Simulation summary

1. Fe2CoPt6 [#69]: r2SCAN states at the Fermi level per eV per atom of its element (Fe 3d) 0.45, states at the Fermi level per eV per atom of its element (Co 3d) 0.42, states at the Fermi level per eV per atom of its element (Pt 5d) 0.31
2. TlGdSiS4 [#4]: r2SCAN+rVV10 distance to the next valence band of its spin 0.05 eV
3. AgRhO2 [#194]: r2SCAN shifted to the HSE06 gap calculated onset above band gap 0.31 eV, onset of direct absorption at 10 per μm 2.66 eV, direct absorption at 589 nm 0.00 per μm, efficiency of an ideal solar cell 0.5 μm thick by direct absorption 11.4 %
4. LiTl2CuTe2 [#72]: r2SCAN+rVV10 calculated band gap 0.7 eV
5. Rb2BiPuS4 [P2/m]: r2SCAN+rVV10 mean Bader charge (Rb) 0.80 e, mean Bader charge (Bi) 1.37 e, mean Bader charge (Pu) 1.83 e, mean Bader charge (S) -1.20 e
6. Sr2Rh4AgSn3 [#115], neutral missing rhodium atom (site 1 of 3), 30 atoms per supercell, pure elements as reference: PET-MAD-S 1.6 (machine-learned potential) defect formation energy 0.8 eV
7. MgVP2O7 [#14]: r2SCAN+U volume 11 Å³/atom
8. HfCu2 [#139]: r2SCAN (remark: the magnetic order is undecided) largest atomic moment 0.10 μB, magnetisation 0.05 T, size of the spin polarisation at Fermi level 32 %, lead of parallel spins over the best other order 1 meV per magnetic atom
9. FeCoPd6 [#123], double counting: fixed, bands: r2scan, kelvin: 600: r2SCAN+DMFT at 600 K with a fixed double counting magnetic ions' share of the states at the poorer edge of the gap by DMFT, taken as 0 if there is no gap or a wide band sets it 0.00 %
10. Ga2TeSe4 [#87], calculated at 300 K: r2SCAN+rVV10 lattice thermal conductivity within one 100 nm grain (a) 2.4 W/(m K), lattice thermal conductivity within one 100 nm grain (b) 2.4 W/(m K), lattice thermal conductivity within one 100 nm grain (c) 3.8 W/(m K)
11. Fr3TlO2 [#11]: r2SCAN+rVV10 mean Bader charge (Fr) 0.76 e, mean Bader charge (Tl) 0.36 e, mean Bader charge (O) -1.32 e
12. PdAs2/6H-SiC(0001) interface: r2SCAN with HSE06 band edges (remark: this method failed its lab check) electron barrier 0.66 eV, hole barrier 2.25 eV
13. LaNbSi3 [#194]: r2SCAN interband ε2 (0.5 eV) 28, interband ε2 (0.75 eV) 29, interband ε2 (1 eV) 14, interband ε2 (1.25 eV) 14, interband ε2 (1.5 eV) 20, interband ε2 (2 eV) 21
14. Cs2ReOCl5 [#107]: r2SCAN+rVV10 hole mass (in the ab plane) 2.0 m_e
15. FeCoP [#62]: r2SCAN vibrational free energy (50 K) 51 meV/atom, vibrational free energy (100 K) 50 meV/atom, vibrational free energy (200 K) 40 meV/atom, vibrational free energy (298 K) 22 meV/atom, vibrational free energy (600 K) -75 meV/atom, vibrational free energy (1000 K) -260 meV/atom
16. La2Y2O4TeSe [Amm2]: r2SCAN (remark: without LO-TO splitting) top optical phonon 576 cm-1
17. ordered K0.75Na0.25Br [#65]: r2SCAN+rVV10 electron density of states mass 0.37 m_e, effective density of conduction states at 300 K 5.7e+18 per cm³, distance to the next conduction band 1.34 eV, hole mass 3.0 m_e, hole density of states mass 5.0 m_e, effective density of valence states at 300 K 2.8e+20 per cm³
18. HfZrO4 [P21], interstitial Zr: HSE06 (remark: further charges may be stable) transition level above valence band (+1/0) 4.11 eV, transition level below conduction band (+1/0) 1.63 eV
19. RbMnZrF7 [Cmcm]: HSE06 electronic permittivity 2.20, refractive index 1.48, birefringence 0.011, reflectance below the gap 0.038, electronic polarisability 10.4 Å³ per formula unit
20. Ti3GeO8 [#21], missing oxygen atom, Wyck. 4h, x/a = 0, y/b = 0.3, z/c = 0.5: HSE06 (remark: further charges may be stable) transition level above valence band (+2/+1) 3.89 eV, transition level below conduction band (+2/+1) 0.07 eV, transition level above valence band (+1/0) 3.95 eV, transition level below conduction band (+1/0) 0.02 eV
21. TaNbC (10-10) [#156], top layer Nb, then C: r2SCAN work function 3.2 eV
22. BaMg2(AsO4)2 [#148]: r2SCAN shear modulus 47 GPa, Young's modulus 114 GPa
23. LaZnBi2 [#139]: r2SCAN+rVV10 mean Bader charge (La) 1.46 e, mean Bader charge (Zn) -0.07 e, mean Bader charge (Bi) -0.69 e
24. L12 TiZn3 [#221]: r2SCAN net moment 0.0 μB/atom